Simulation summary

2H-CuAlO2 was studied in DD-RSH-CAM with spin-orbit coupling, where its calculated E_g^dir − E_g (DD-RSH-CAM) equals 0.84 eV.
Within DD-RSH-CAM with spin-orbit coupling, CuAu-I InAlAs2 is found to have a calculated E_g^dir − E_g (DD-RSH-CAM) of 0.00 eV.